Calculations on conduction-band electrons in BaTe$_2$F$_{10}$ (C2/c) with HSE06 + SOC yield a Seebeck coefficient at 900 K (doping 1e+18 per cm³) of -719 μV/K, a Seebeck coefficient at 900 K (doping 1e+19 per cm³) of -521 μV/K, a Seebeck coefficient at 900 K (doping 1e+20 per cm³) of -323 μV/K and a Seebeck coefficient at 900 K (doping 1e+21 per cm³) of -131 μV/K. With HSE06 + SOC, we obtain for p-type conduction in Cs$_2$LiPO$_4$ (Cmc2$_1$) (remark: The holes are so heavy that they may hop rather than move in bands, which the calculation assumes) a Seebeck coefficient at 900 K (doping 1e+18 per cm³) of 855 μV/K, a Seebeck coefficient at 900 K (doping 1e+19 per cm³) of 657 μV/K, a Seebeck coefficient at 900 K (doping 1e+20 per cm³) of 459 μV/K and a Seebeck coefficient at 900 K (doping 1e+21 per cm³) of 261 μV/K. With HSE06 + SOC, we obtain for electrons in Sr2ZnF6 (Cmce) a Seebeck coefficient at 900 K (doping 1e+18 per cm³) of -574 μV/K, a Seebeck coefficient at 900 K (doping 1e+19 per cm³) of -376 μV/K, a Seebeck coefficient at 900 K (doping 1e+20 per cm³) of -189 μV/K and a Seebeck coefficient at 900 K (doping 1e+21 per cm³) of -56 μV/K. With r2SCAN + SOC, we obtain for p-type conduction in Ca$_2$ZrTiSi$_2$O$_{10}$ (P$\bar{1}$) a Seebeck coefficient at 900 K (doping 1e+18 per cm³) of 847 μV/K, a Seebeck coefficient at 900 K (doping 1e+19 per cm³) of 649 μV/K, a Seebeck coefficient at 900 K (doping 1e+20 per cm³) of 451 μV/K and a Seebeck coefficient at 900 K (doping 1e+21 per cm³) of 256 μV/K.